| Compound | Symmetry | Functional | Nearest neighbours (U–P) [Å] | Nearest neighbours (Sc–P) [Å] | Nearest neighbours (Ca–P) [Å] |
|---|---|---|---|---|---|
| Ca3USc2P6 | #12 | r2SCAN | 2.66 | 2.71 | 2.90 |